DFT results

1. lead(II) ferrocyanide (Pb$_2$Fe(CN)$_6$) in P$\bar{3}$: r2SCAN+rVV10 m$_e$* 2.30 m_e
2. AgCuFe2O4 in P-6m2: r2SCAN+U m$_e$* 3.30 m_e